compound	symmetry	functional	formation energy per atom [eV/atom]	measured
gallium(III) antimonide	P42/mnm	r2SCAN meta-GGA	-0.15	GaSb (F-43m): formation enthalpy -9.9 kcal/mol (298 K)
Au1 I3 Te1	P1	r²SCAN+rVV10	-0.02	-